First-principles data

- Si2STeSe2 (Cm): r2SCAN+rVV10 unit cell volume 353.8 Å³, number of atoms in the cell 12
- KEuMnO3 (Cmcm): r2SCAN+U cell volume V 424.3 Å³, number of atoms in the cell 24
- ordered Cd0.75Zn0.25Te (P-43m): GGA-PBE conventional cell volume 276.7 Å³, number of atoms in the cell 8
- Ba3Si4 (Immm): r²SCAN cell volume 399.4 Å³, number of formula units Z 2
- CuInTe2 (R3m): r²SCAN unit cell volume (hexagonal axes, 12 atoms) 363.4 Å³
- CaGe3HCl5 (P3m1): vdW-DF-cx unit cell volume (Z = 1) 255.4 Å³
- S2Te4 (C2/m): r2SCAN+rVV10 unit cell volume 380.6 Å³, number of formula units Z 2
- K2GaF5 (P4/mmm): r²SCAN unit-cell volume 134.7 Å³, number of atoms in the cell 8
- BiScZr (P4/nmm): HSE cell volume V 145.4 Å³, number of atoms in the cell 6
- half-Heusler BiLuPt: MS2 volume of the unit cell (Z = 4) 284.0 Å³
- AgBi2SnTe4 (P2/m): r²SCAN unit cell volume 249.8 Å³, number of formula units Z 1
- AgB2CuS4 (I-4): r2SCAN+rVV10 unit-cell volume (16 atoms) 240.0 Å³
- BaBr8Ca7F8 (P4mm): vdW-DF3-opt2 cell volume V 487.4 Å³, number of formula units Z 1, volume per atom 20.31 Å³
- NSc (P63/mmc): LDA unit cell volume (Z = 2) 51.21 Å³
- GaLi3PbTe4 (P-43m): GGA-PBEsol cell volume 274.2 Å³, number of atoms in the cell 9
- Ca2O6SnZr (I4/m): SevenNet-0 (machine-learned potential) cell volume (Z = 2) 266.0 Å³
- Heusler AlRu2Ta: MS2 volume of the conventional unit cell (16 atoms) 229.9 Å³, volume per atom 14.37 Å³
- fcc Ta: BLYP cell volume V 76.90 Å³, number of atoms in the cell 4
- C2GaSeTi4 (P-6m2): SG4 unit cell volume 105.6 Å³, number of atoms in the cell 8
- Pd4CuIn3 (P4/mmm): SevenNet-l3i5 (machine-learned potential) unit cell volume (Z = 1) 135.9 Å³, volume per atom 16.99 Å³
- Al3As4In (P-43m): r²SCAN unit-cell volume 193.0 Å³, number of formula units Z 1
- La3Te4 (I-43d): vdW-DF2 volume of the conventional unit cell (28 atoms) 1013 Å³, volume per atom 36.17 Å³
- Bi2HgS4 (C2/m): r2SCAN+rVV10 unit cell volume (Z = 2) 400.0 Å³
- CsCl-type CaTl (Pm-3m): PET-OMat-S (machine-learned potential) volume of the unit cell 59.56 Å³, number of formula units Z 1
- B8GaNi9 (Cmcm): r²SCAN unit cell volume (Z = 4) 609.8 Å³
- MnN4PrZn3 (P-1): r²SCAN unit cell volume (Z = 4) 449.6 Å³
- LiPmPtSn (F-43m): r²SCAN volume of the conventional unit cell (Z = 4) 315.5 Å³, volume per atom 19.72 Å³
- In3Yb (Pm-3m): B3LYP unit cell volume (4 atoms) 110.5 Å³, volume per atom 27.63 Å³
- CdNSe3 (C2/m): LDA volume of the unit cell (Z = 4) 416.6 Å³, volume per atom 20.83 Å³
- LuP2Rb3 (Ibam): r2SCAN+rVV10 unit cell volume (24 atoms) 852.0 Å³, volume per atom 35.50 Å³
- AlCa2EuO5 (P4mm): r²SCAN conventional cell volume (Z = 1) 110.2 Å³
- I2Li6OS (Fm-3m): SCAN+rVV10 cell volume (40 atoms) 676.3 Å³, volume per atom 16.91 Å³